Computed values

formula; space group; system; theory; remark; result; experiment
CoIr2S4 (cobalt iridium sulfide); Fd-3m; -; HSE06; -; calculated bandgap energy 1.50 eV; -
SrNi2F8; C2; -; r2SCAN+U; -; volume magnetization μ_0M 0.17 T; -
boron monoselenide; -; two-dimensional crystal, two monolayers stacked with a 180° twist, selenium over hollow sites; HSE06+D3; -; valence band maximum below the vacuum level 6.03 eV; -
Sc-Pd-Cu-In compound Sc4Pd2CuIn; R-3m; -; r²SCAN; -; "avg. Bader vol. (Sc) 11.6 Å³; avg. Bader vol. (Pd) 27.3 Å³; avg. Bader vol. (Cu) 22.5 Å³; avg. Bader vol. (In) 26.5 Å³"; -
GdNi4P2 (gadolinium nickel phosphide); P42/mnm; (211) facet, outermost layer Ni, subsurface NiP; r²SCAN; -; sphere-integrated magnetisation of the outermost gadolinium atoms 7.03 μ_B; -
Sr2FeWSe6 (strontium iron tungsten selenide); Fm-3m; -; PET-OMat-S (machine-learned potential); -; mean atomic volume 25.1 Å3/atom; -
MgHg3Se4 (magnesium mercury selenide); P-43m; keeping the MgHg3S4 lattice; GW (G0W0 from r2SCAN); -; calculated bandgap energy 1.05 eV; -
C10H17ON; P1; -; r2SCAN+rVV10; -; "E_above_hull 109 meV per atom; atomization energy per atom 4.48 eV per atom; theoretical density 1.20 g/cm³"; -
Tl2BaRuF8; P2/m; -; r²SCAN; -; ΔE_f -2.53 eV per atom; -
La-Ag-Al compound LaAg2Al2; P4/nmm; (100) facet, film 6.6 angstroms in thickness; HSE06; doubtful: it includes the strain energy of another functional's geometry; surface energy γ 1.18 J/m^2; -
pyrite FeS2; Pa-3; (211) surface, no spin; r²SCAN; may be polar; surface energy γ 1.51 J/m^2; -
MgAu6Sb (magnesium gold antimonide); P4/mmm; -; r²SCAN; -; DOS(E_F) (with SOC) 0.34 per eV per atom; -
MgBi2ZrO6; R-3; -; r²SCAN; without LO-TO splitting; highest-frequency Γ mode without LO–TO splitting 683 cm^-1; -
silicon; Imma; -; HSE06; -; calculated bandgap energy 1.44 eV; Si (diamond-type): band gap 1.1 eV (indirect)
Cd2Si2SbAs3; C2; temperature: 300; Boltzmann equation in PBEsol; -; "mean κ_L at 300 K (BTE, PBEsol) 4.82 W/mK; lattice thermal conductivity along the least conductive direction at 300 K (BTE, PBEsol) 4.40 W/mK; ratio of κ_ph in the most conductive direction to that in the least conductive (300 K, Boltzmann equation, PBEsol) 1.22; average phonon linewidth-to-frequency ratio at 300 K from the Boltzmann transport equation with PBEsol 1.32 %; κ_C/(κ_P + κ_C) at T = 300 K (PBEsol phonon BTE) 1.66 %"; -
clinopyroxene CaMnGe2O6; -; at T = 300 K; r2SCAN+U; -; "ω at 50% κ_ph accumulation (100 nm grains) 86 cm^-1; ω at 90% κ_ph accumulation (100 nm grains) 245 cm^-1"; -
ErPdAs (erbium palladium arsenide); Pnma; -; r²SCAN; -; "PDOS(E_F) of erbium 5d orbitals per eV per atom of Er 0.031; PDOS(E_F) of palladium 4d orbitals per eV per atom of Pd 0.005; PDOS(E_F) of arsenic 4s orbitals per eV per atom of As 0.00; PDOS(E_F) of arsenic 4p orbitals per eV per atom of As 0.004"; -
Ca-Zn-Ga compound CaZn10Ga2; Fmmm; -; r²SCAN; -; ΔE_f -0.12 eV per atom; -
CaFe2Al2C (calcium iron aluminum carbide); P4/mmm; -; r²SCAN; -; site-averaged Fe spin moment (incl. induced contributions) 1.64 μ_B; -
SnNb3S6 (tin niobium sulfide); P6322; -; r2SCAN + SOC; The undoped crystal's own electrons and holes change the coefficient by 10 μV/K or more up to 10²¹ per cm³ at 300 K, up to 10²¹ at 600 K and up to 10²¹ at 900 K, and the second set's often at heavier doping and lower temperature too. Those values hang on the overlap, and on giving electrons and holes the same relaxation time. r2SCAN can close a real gap. HSE06 gives these bands no gap; "undoped Seebeck coefficient at 300 K in the density-of-states scattering model 3 uV/K; undoped Seebeck coefficient at 600 K in the density-of-states scattering model 3 uV/K; undoped Seebeck coefficient at 900 K in the density-of-states scattering model -3 uV/K"; -
La-Co compound La2Co; C2/m; point defect F_i; r2SCAN+rVV10; with a doubt in its output; binding energy of an extra fluorine atom to the host lattice 5.74 eV; -
NbWTe4 (niobium tungsten telluride); P-3m1; point defect Bi_W, substituted fraction x = 1/6; r2SCAN+rVV10; -; "lattice constant a 3.687 Å; c lattice constant 27.97 Å; average of the 6 shortest interatomic distances from the doping site 3.033 Å; per-atom volume change ΔV/V_0 3.496 %"; -
NiAs-type aluminium phosphide; -; -; LDA; -; lowest Γ-point phonon frequency excluding acoustic modes (imaginary reported as negative) 189.1 cm^-1; -
Cd3Ga2Te6 (cadmium gallium telluride); C2; -; r2SCAN+rVV10; -; "E_above_hull 18 meV per atom; atomization energy per atom 2.73 eV per atom; theoretical density 5.71 g/cm³; formation energy per atom including spin-orbit coupling -0.444 eV per atom"; -